DFT results

We ran HSE06 on Ir6UGe6 (P6/mmm) (remark: not the ground state) and found that its magnetization M is 0.16 μ_B/atom.